According to r2SCAN+rVV10, Cs₃NaU₃S₈ in No. 166 has a mean atomic volume of 30.7 Å³/atom.
According to r²SCAN, Li₂SnGeS₄ in No. 121 has a mean atomic volume of 20.4 Å³/atom.
According to r²SCAN, La2ZnO4 in Pnma has a mean atomic volume of 17.2 Å³/atom.
At the r²SCAN level, BaSrIrO₄ in No. 107 shows a mean atomic volume of 14.6 Å³/atom.
At the r2SCAN+rVV10 level, CsZnNpS₃ in No. 63 shows a mean atomic volume of 28.0 Å³/atom.
At the r²SCAN level, Ca₆ZnGa in No. 139 shows a mean atomic volume of 33.2 Å³/atom.
At the GGA-PBEsol level, ordered ZnS₀.₂₅Se₀.₇₅ in No. 215 shows a mean atomic volume of 21.6 Å³/atom.
At the HSE level, YAuOTe in No. 67 shows a mean atomic volume of 20.9 Å³/atom.